Calculated properties

O6Ta2V [P42/mnm] | HSE06 | conventional cell volume (Z = 2) 208.3 Å³
TiCu6Ni [Pmm2] | r2SCAN | conventional cell volume 95.50 Å³ | number of formula units Z 1
ordered La3SnTe0.5Se1.5 [C2/m] | r2SCAN+rVV10 | conventional cell volume 758.9 Å³ | number of atoms in the cell 24
Hf2N5Nb2V [I4/mmm] | PET-OMat-S (machine-learned potential) | conventional cell volume (Z = 2) 219.2 Å³
CuNiY2 [P4/mmm] | r2SCAN+rVV10 | conventional cell volume (Z = 1) 78.80 Å³
ordered ZnS0.25Se0.25Te0.5 [I-42m] | PBE0 | conventional cell volume (16 atoms) 399.5 Å³
Zn2InSb5 [Cm] | r2SCAN+rVV10 | conventional cell volume 424.3 Å³ | number of atoms in the cell 16
AgSbSe3Sn [P21/m] | r2SCAN+rVV10 | conventional cell volume (Z = 2) 310.7 Å³
copper | EAM (force field) | conventional cell volume 47.24 Å³ | number of atoms in the cell 4 | volume per atom 11.81 Å³
Lu4MnS7 [Cm] | r2SCAN | conventional cell volume 500.2 Å³ | number of formula units Z 2 | volume per atom 20.84 Å³
Ba2GaAl4Si3 [P-4m2] | r2SCAN | conventional cell volume (Z = 1) 221.4 Å³
AgCuCdSnSeS3 [P1] | HSE06 | conventional cell volume (8 atoms) 191.3 Å³
ordered WSe1.5S0.5 [Cm] | r2SCAN+D3(BJ) | conventional cell volume 479.9 Å³ | number of atoms in the cell 24 | volume per atom 19.99 Å³
AlBiGa2N4 [Fmm2] | MACE-MPA-0 (machine-learned potential) | conventional cell volume (32 atoms) 425.9 Å³ | volume per atom 13.31 Å³
TaW7 [Pm-3] | GFN1-xTB (tight binding) | conventional cell volume (8 atoms) 138.4 Å³
BaCaO6Sn2 [Imm2] | PBE | conventional cell volume 278.8 Å³ | number of formula units Z 2 | volume per atom 13.94 Å³